Calculated properties

| formula | space group | system | theory | result |
|---|---|---|---|---|
| C₄H₈K₂N₄NiO₁₀ | P2₁/c | - | r2SCAN+SOC | valence-band spin splitting Δ_v 0.00 meV; valence-band linear Rashba/Dresselhaus spin-splitting coefficient 0.00 eV Å; spin-orbit-induced spin splitting in the conduction band 0.00 meV; coefficient α of the linear-in-k spin splitting in the conduction band 0.00 eV Å |
| (0 0 1)-oriented Ba₂InSn surface | P2₁/m | Ba termination above In | DFT (r2SCAN) | displacement of surface barium atoms away from the middle of the slab -0.25 Å |